First-principles data

crystal & space group & functional & result \\
\hline
GaInN$_2$ & P2/m, monoclinic & OFR2 & volume of the unit cell 133.0 Å³; number of formula units Z 3 \\
Cd$_4$S$_3$Se & C2/m, monoclinic & PBE & unit cell volume 344.4 Å³; number of formula units Z 2; volume per atom 21.53 Å³ \\
Ga$_4$YN$_5$ & C2/m, monoclinic & r²SCAN+D3(BJ) & unit-cell volume 208.7 Å³; number of atoms in the cell 20 \\
In$_2$Y$_2$S & R$\bar{3}$m, rhombohedral & r2SCAN & unit cell volume (hexagonal axes) 398.2 Å³; number of atoms in the cell 15 \\
Ga$_2$In$_2$NAs$_3$ & Pm, monoclinic & PBE & volume of the conventional unit cell 182.5 Å³; number of formula units Z 1; volume per atom 22.82 Å³ \\
SnRu$_2$U & Fm$\bar{3}$m, cubic & PBE & volume of the unit cell 293.8 Å³; number of atoms in the cell 16; volume per atom 18.36 Å³ \\
SnTi$_2$Ba$_3$O$_9$ & Cmmm, orthorhombic & SevenNet-0 (machine-learned potential) & volume of the conventional unit cell 409.3 Å³; number of formula units Z 2; volume per atom 13.64 Å³ \\
Au$_2$Ti$_3$ & I4/mmm, tetragonal & PBEsol & cell volume V (10 atoms) 165.3 Å³ \\
Ga$_3$InP$_2$Sb$_2$ & C2, monoclinic & LDA & cell volume 394.5 Å³; number of formula units Z 2 \\
ZnMgTe$_2$ & Cm, monoclinic & PET-OMat-S (machine-learned potential) & unit cell volume 256.4 Å³; number of atoms in the cell 8 \\
Ir$_3$Ta & I4/mmm, tetragonal & OFR2 & cell volume 236.3 Å³; number of atoms in the cell 16 \\
Bi$_4$Sr$_4$K$_2$RbCs & I4mm, tetragonal & PBEsol & unit cell volume 1106 Å³; number of formula units Z 2; volume per atom 46.09 Å³ \\
Zn6TeS2Se3 & C2 & PBEsol & cell volume 531.0 Å³; number of atoms in the cell 24; volume per atom 22.13 Å³ \\
NiRu$_5$ & P$\bar{6}$m2, hexagonal & SevenNet-0 (machine-learned potential) & unit cell volume 79.86 Å³; number of atoms in the cell 6; volume per atom 13.31 Å³ \\
CdZnAgTi & P4mm, tetragonal & GAM & volume of the unit cell 72.72 Å³; number of formula units Z 1 \\
U2HfO6 & P21/m & r2SCAN & conventional cell volume 230.4 Å³; number of atoms in the cell 18 \\
SnSiC$_2$ & P3m1, trigonal & RPBE+D3 & unit cell volume (4 atoms) 53.24 Å³ \\
TiAlLaO$_5$ & C2/c, monoclinic & PBEsol & unit-cell volume (Z = 4) 396.8 Å³; volume per atom 12.40 Å³ \\
Zr2CN & R-3m & PBEsol & unit cell volume (hexagonal axes, Z = 3) 147.4 Å³ \\
SrGa2S2Se2 & Cccm & r²SCAN+rVV10 & cell volume V 700.3 Å³; number of atoms in the cell 28 \\
MnV2B4 & Imm2 & SevenNet-0 (machine-learned potential) & volume of the conventional unit cell (14 atoms) 115.9 Å³; volume per atom 8.279 Å³ \\
K2HfCl6 & P21/c & r2SCAN & cell volume V 528.1 Å³; number of formula units Z 2 \\
SnAgAu$_2$ & P$\bar{6}$m2, hexagonal & AM05 & volume of the conventional unit cell (Z = 1) 84.80 Å³ \\
PbCs$_2$As$_2$ & Ibam, orthorhombic & r²SCAN+rVV10 & unit cell volume 816.6 Å³; number of atoms in the cell 20 \\